At the GGA-PBEsol level, InBSb2 [P-4m2] shows a unit cell volume (8 atoms) of 202.3 Å³.